crystal; symmetry; functional; remark; result
Ga2HfMoO8; Cm; WC; doubtful; reciprocal of the direction-averaged inverse hole effective mass 4.554 m_e
GaAs:Zn ([Zn] = 10^19.35 cm⁻³, growth temperature 800 °C, anion share 0.05); -; VASP (PBEsol); -; "log10 of the p-type carrier density in 1/cm³ 19.35; log10 of the compensating charge density in cm⁻³ 12.93; supersaturation expressed as a chemical potential difference -0.356 eV"